Formula  Symmetry  Case  Functional  Remark  Result  lab value
BaRhTeO6  P312  (11-20) surface, 7.8 Å film  PBEsol+DMFT  -  largest lasting moment of a d shell in the paramagnet 0.506 μB; largest instantaneous moment of a d shell 1.324 μB  -
MgSn2Sb2  Cmc2_1, no. 36  -  DFT-PBEsol  -  energy of formation -0.08 eV/atom  -
orthorhombic PdS2(001)/orthorhombic Na3AgO2(001) heterointerface  -  -  r2SCAN+rVV10 with HSE06 band edges  -  valence offset (film less substrate) -0.340 eV; conduction offset (film less substrate) -1.73 eV  -
Y2Cu2Sn  Cmmm, no. 65  -  DFT-r2SCAN  -  elastic constant (C11) 131 GPa; elastic constant (C12) 54.7 GPa; elastic constant (C13) 61.7 GPa; elastic constant (C22) 153 GPa; elastic constant (C23) 49.4 GPa; elastic constant (C33) 102 GPa  -
monoclinic SrNb2O6(011) contacted by tetragonal TiAl(110)  -  -  r2SCAN+rVV10 with HSE06 band edges  this method failed a lab check: a barrier's change between two metals on one substrate  electron barrier 0.541 eV; hole barrier 3.97 eV  -
Ca4SbPO  I4mm, no. 107  electron transport  r2SCAN + SOC  -  Seebeck coefficient at 300 K (doping 1e+18 per cm³) -364 μV/K; Seebeck coefficient at 300 K (doping 1e+19 per cm³) -178 μV/K; Seebeck coefficient at 300 K (doping 1e+20 per cm³) -55 μV/K  -
Y3Rh2PtIn3  P-62m  -  DFT-r2SCAN  -  resistivity times mean free path along worst axis 25.8 ×10⁻¹⁶ Ω m²  -
ScCuPb  P63mc  -  DFT-HSE06  -  density of states within about 0.2 eV of the Fermi level 0.140 states/eV per atom  -
RbCuInF6  P312  -  SevenNet-l3i5 (machine-learned potential)  without LO-TO splitting  top optical phonon 426 cm-1  -
RhPdAs  P4/nmm, no. 129  -  SOGGA11  -  volume 15.9 Å³/atom  -
NiB4O7 (100) surface  Ama2, no. 40  -  r2SCAN+U  -  surface energy 0.48 J/m2  -
Hf2TaVGe2  Immm, no. 71  -  DFT-r2SCAN  -  colour CIELAB (L*) 78; colour CIELAB (a*) 0.00; colour CIELAB (b*) 5; colour CIELAB (C*) 5  -
tetragonal Pd4Se(110) deposited on tetragonal TiAl(101)  -  -  r2SCAN+rVV10  -  work of separation 4.71 J/m²; shortest distance across 2.52 Å; contact potential 0.300 eV  -
Bi2CuIrO6  P2_1/c, no. 14  -  DFT-HSE06  -  sizes of the largest moments within atomic spheres (Cu) 0.72 μB; sizes of the largest moments within atomic spheres (Ir) 0.46 μB; sizes of the largest moments within atomic spheres (O) 0.12 μB  -
Hf4AuC2Bi  P-6m2, no. 187  -  DFT-r2SCAN  -  unscreened plasma energy of free electrons 3.96 eV; least unscreened plasma energy over polarisations 2.98 eV; lowest plasmon 16.10 eV; plasmonic quality −ε1/ε2 at 633 nm 0.17; sunlight absorbed by an opaque piece 41 %; daylight through a 10 nm film 29 %  -
K2Te3  Pnma, no. 62  Te vacancy (V_{Te}), direct coordinates 0.24 0.25 0.79, Wyckoff symbol 4c  DFT-HSE06  -  transition level above valence band (0/-2) 1.15 eV; transition level below conduction band (0/-2) 0.12 eV  -
CdGa2S4  P-42m, no. 111  -  DFT (LDA)  -  theoretical smallest direct gap 1.734 eV  CdGa2S4 (thiogallate, I-4): smallest direct gap = 3.25 eV (300 K, forbidden transition, optical)
NbMoGe  Pnma, no. 62  -  DFT-r2SCAN  -  field gradient Vzz (Nb) 3.25 ×10²¹ V/m²; field gradient's asymmetry (Nb) 0.10; quadrupole coupling size (Nb) 25.1 MHz; highest NQR line (Nb) 4.19 MHz; field gradient Vzz (Mo) -5.37 ×10²¹ V/m²; field gradient's asymmetry (Mo) 0.20  -
Sc4HfAl5  P4/mmm, no. 123  -  DFT-r2SCAN  -  width of hyperbolic range 0.00 eV; mean interband ε2 from 800 to 2500 nm 28  -
C24H12B2N4S4  P-1, no. 2  under an applied pressure of 0.5 GPa  DD-r2SCANH  doubtful: the k-mesh, or the interpolation on it, may be too coarse  theoretical band gap 1.49 eV  -
SbSe2  Cmc2_1, no. 36  -  phonons at Γ and the response to a field (r2SCAN+rVV10)  -  static permittivity, as AMSET was given it 104.4; polar phonon's effective energy 17 meV  -
GaTeSiAs  -  2D sheet, parallel-stacked bilayer, Te on top of Si  r2SCAN+D3(BJ)  -  binding energy of the two layers 0.280 J/m²  -
SrCaAuSn  F-43m, no. 216  tin-119 Mössbauer spectra  DFT-r2SCAN  -  isomer shift against CaSnO3 or SnO2 (Sn) 2.13 mm/s; quadrupole splitting (Sn) 0.00 mm/s  -
Ca2Pd3Au  R-3m  neutral Au-on-Pd antisite, 24-atom cell, from the pure elements  vdW-DF2  doubtful: it includes the strain energy of another functional's geometry  defect formation energy 0.29 eV  -
K3ErOs2O9  P-3m1, no. 164  -  DFT-HSE06  4f levels left out  theoretical band gap 0.00 eV  -
Na3BO3  P21/c  -  DFT-r2SCAN  -  rms displacement along one axis at 0 K (Na) 0.064 Å; rms displacement along one axis at 0 K (B) 0.055 Å; rms displacement along one axis at 0 K (O) 0.064 Å  -
melt-quenched amorphous Ge–Sb–Se (13 at.% Ge, 46 at.% Sb and 41 at.% Se)  -  -  r2SCAN+rVV10  a learned potential made the glass  density 5.35 g/cm³  -
MoCo5  Cmmm, no. 65  -  SOGGA  -  density of states within about 0.2 eV of the Fermi level 1.293 states/eV per atom; spin polarisation near the Fermi level -27.67 %; largest spin moment on one atom 1.160 μB  -
Pd4Ge (110) surface  Cmmm, no. 65  Pd termination above Pd and Ge  DFT-r2SCAN  -  work function 4.59 eV  -
Li2HfAl9  P4/mmm, no. 123  -  DFT-r2SCAN  -  mean Bader charge (Li) 0.85 e; mean Bader charge (Hf) 0.71 e; mean Bader charge (Al) -0.27 e  -
Pd3As2  Ibam, no. 72  -  DFT-r2SCAN  -  interband ε2 (3 eV) 13; interband ε2 (5 eV) 6.4  -
Ba2ZrPbO6  I4/m, no. 87  -  r2SCAN-L  -  theoretical band gap 2.36 eV  -